Computed values

At the a learned potential, harmonic, at constant volume, on a structure that the potential relaxed and DFT didn't level, NaCa4B3O9 (space group Pm) shows a harmonic phonon heat capacity at 298 K calculated with a machine-learned potential of 289 J/(mol K).
At the a learned potential, harmonic, at constant volume, on a structure that the potential relaxed and DFT didn't level, Al1 In1 Pd2 (space group Fm-3m, No. 225) shows a harmonic phonon heat capacity at 298 K calculated with a machine-learned potential of 95.2 J/(mol K).
At the a learned potential, harmonic, at constant volume, on a structure that the potential relaxed and DFT didn't level, Ge1 Ir1 La1 (space group I41md, No. 109) (element: Ge) shows a harmonic phonon heat capacity at 298 K calculated with a machine-learned potential of 72.0 J/(mol K).
At the a learned potential, harmonic, at constant volume, on a structure that the potential relaxed and DFT didn't level, Cs1 Cu1 Se3 Zn2 (space group Ama2, No. 40) (element: Cs) shows a harmonic phonon heat capacity at 298 K calculated with a machine-learned potential of 168.0 J/(mol K).
According to a learned potential, harmonic, at constant volume, on a structure that the potential relaxed and DFT didn't, BaPtAs (space group P-6m2) has a harmonic phonon heat capacity at 298 K calculated with a machine-learned potential of 72.9 J/(mol K).
At the PET-OMat, harmonic, at constant volume, on a structure that the potential relaxed and DFT didn't level, Hf2Ta5Ga (space group P4/mmm) shows a harmonic phonon heat capacity at 298 K calculated with a machine-learned potential of 194.4 J/(mol K).
At the a learned potential, harmonic, at constant volume, on a structure that the potential relaxed and DFT didn't level, Cu1 K3 Si4 (space group Ama2, No. 40) shows a harmonic phonon heat capacity at 298 K calculated with a machine-learned potential of 184.0 J/(mol K).
According to a learned potential, harmonic, at constant volume, on a structure that the potential relaxed and DFT didn't, LiMnGeF7 (space group P2) has a harmonic phonon heat capacity at 298 K calculated with a machine-learned potential of 200 J/(mol K).
At the a learned potential, harmonic, at constant volume, on a structure that the potential relaxed and DFT didn't level, Na4Tl15Te20 (space group I4) (element: Na) shows a harmonic phonon heat capacity at 298 K calculated with a machine-learned potential of 959 J/(mol K).
According to a learned potential, harmonic, at constant volume, on a structure that the potential relaxed and DFT didn't, Cl4 Cs1 Hg1 Li1 (space group I-4, No. 82) has a harmonic phonon heat capacity at 298 K calculated with a machine-learned potential of 164.5 J/(mol K).
According to PET-OMat, harmonic, at constant volume, on a structure that the potential relaxed and DFT didn't, MnV2O7 (space group C2) has a harmonic phonon heat capacity at 298 K calculated with a machine-learned potential of 182 J/(mol K).
At the a learned potential, harmonic, at constant volume, on a structure that the potential relaxed and DFT didn't level, beta-PdH shows a harmonic phonon heat capacity at 298 K calculated with a machine-learned potential of 43.6 J/(mol K).